Computed values

We ran r2SCAN+U on Li2NiMn3O8 [P4332] and found that its Ni 3d orbital occupancy per atom is 8.2, its Ni 3d-band center vs. VBM (occupied states) is -2.22 eV, its Mn 3d orbital occupancy per atom is 4.8, its Mn 3d-band center vs. VBM (occupied states) is -4.06 eV, its O 2p orbital occupancy per atom is 5.0 and its O 2p-band center vs. VBM (occupied states) is -3.07 eV.
We ran DFT (r2SCAN) on V2MoGe [P4_2/mmc] and found that its Ge 4p orbital occupancy per atom is 3.1 and its band center ε_4p − EF of occupied Ge states is -3.73 eV.
We ran r2SCAN+rVV10 with HSE06 band edges on potassium at the barium position in BaTb2S4 [Pnma] (remark: further charges may be stable; 4f levels left out) and found that its (+/-) level relative to the valence band maximum is 0.21 eV and its (+/-) level's depth below the conduction band minimum is 2.37 eV.
We ran DFT (r2SCAN) on YRuGa2 [Pnma] and found that its unscreened free-electron (Drude) plasma energy is 1.88 eV, its unscreened plasma energy (minimum over polarisation directions) is 1.23 eV, its lowest bulk plasmon energy is 15.48 eV, its solar absorptivity of the opaque material is 49 %, its fraction of daylight transmitted by a 10-nm-thick film is 22 % and its width of the hyperbolic region is 0.00 eV.
When C26H20N2O2S4 [P-1] is calculated with r2SCAN+rVV10, the N quadrupolar coupling constant CQ (absolute value) is 2.99 MHz and the highest N NQR frequency is 2.35 MHz.
When ScNi4Cu2 [I4/mmm] is calculated with DFT (r2SCAN), the average volume per atom is 12.2 Å³ per atom.
When Y6RuO12 [R-3] is calculated with DFT (r2SCAN), the saturation magnetization is 0.091 T.
We ran DFT (r2SCAN) on Ca2MgAu2In3 [Cm] and found that its formation energy is -0.64 eV/atom.
We ran PET-OMat-S (machine-learned potential) on the (0 0 1) face of ZrMoGe [Pnma] (film thickness 4.1 Å) and found that its E_surf is 2.04 J/m2.
When Ca2Mg3Sn4 [Cmce] is calculated with DFT (r2SCAN), the DOS at EF with SOC is 0.55 per eV per atom.
When Sr2Pd6BiSb [C2/m] is calculated with DFT (r2SCAN), the first-neighbor distance r(Pd–Sb) is 2.60 angstrom, the first-neighbor distance r(Pd–Bi) is 2.69 angstrom and the first-neighbor distance r(Sr–Pd) is 3.27 angstrom.
When LiPuO3 [Pnma] is calculated with DFT (r2SCAN), the E_hull is 92 meV per atom, the cohesive energy is 5.43 eV/atom, the density is 7.89 g/cm3 and the formation energy with SOC is -2.839 eV/atom.
When Cs4Cu6S5 [P31m] is calculated with r2SCAN+rVV10, the DOS effective mass md* of the conduction band is 1.4 m0, the effective density of states at the conduction band edge at room temperature is 4.2e+19 cm⁻³, the energy separation to the next conduction band is 0.12 eV, the effective mass of holes is 3.2 m0, the hole density-of-states effective mass is 4.8 m0 and the effective density of states for holes at room temperature is 2.6e+20 cm⁻³.
When the (11-20) face of strontium hexafluorotitanate [R-3m] (film thickness 7.2 Å) is calculated with hybrid DFT (HSE06), the calculated minimum direct energy gap is 7.119 eV.
We ran r2SCAN+rVV10 on the (101) surface of scheelite-type LuVO4 [I41/a] (13.5 Å film) and found that its calculated minimum direct energy gap is 3.135 eV. Experiment gives bulk LuVO4 (I41/amd) a band gap of 3.8 eV (single crystal).
When CsNiC2N2Br [I4/mmm] is calculated with DFT (r2SCAN), the bulk elastic modulus is 35 GPa.